amorphous Ta74Bi14Ti12 oxide by r2SCAN with HSE06's shift (remark: a learned potential made the glass) => calculated Tauc gap 4.343 eV, refractive index at 633 nm 2.172
amorphous indium tin tungsten silicon oxide (In0.58Sn0.19W0.14Si0.09O1.85) by r2SCAN with HSE06's shift (remark: a learned potential made the glass) => calculated Tauc gap 3.185 eV, refractive index at 633 nm 2.013
amorphous titanium scandium tantalum aluminum oxide (Ti0.3Sc0.25Ta0.23Al0.22O1.88) by r2SCAN with HSE06's shift (remark: a learned potential made the glass) => calculated Tauc gap 4.337 eV, refractive index at 633 nm 2.114
a-Si26.4Mg17.6O27.5N28.6 by r2SCAN with HSE06's shift (remark: a learned potential made the glass) => calculated Tauc gap 4.704 eV, refractive index at 633 nm 1.818
a-HZO (Hf:Zr = 61:39) by r2SCAN with HSE06's shift (remark: a learned potential made the glass) => calculated Tauc gap 5.187 eV, refractive index at 633 nm 2.140
amorphous Ge26Te56Se18 by r2SCAN with HSE06's shift (remark: a learned potential made the glass; this method failed a lab check: Tauc gap, between like materials) => calculated Tauc gap 0.727 eV
a-Si32.6Mg3.6O53.6N10.2 by r2SCAN with HSE06's shift (remark: a learned potential made the glass) => calculated Tauc gap 6.27 eV, refractive index at 633 nm 1.597